formula	theory	remark	result
HfO2 covered by crystalline CdW	r2SCAN with HSE06 band edges	a learned potential made the glass; doubtful	Schottky barrier Φp 4.145 eV
BiF3(010) [Pnma] with a Co2B(110) [I4/mcm] overlayer	r2SCAN+rVV10 with HSE06 band edges	this method failed a lab check: a barrier's change between two metals on one substrate	Schottky barrier Φp 4.25 eV
Si0.6Ca0.4O1.6/GaN gate stack	r2SCAN with hybrid band edges	a learned potential made the glass	Ev(semiconductor) - Ev(insulator) 1.443 eV
PbS(100) [Fm-3m] with a Ru4Si3(001) [Pnma] overlayer	r2SCAN+rVV10 with HSE06 band edges	this method failed a lab check: a barrier's change between two metals on one substrate	Schottky barrier Φp 0.377 eV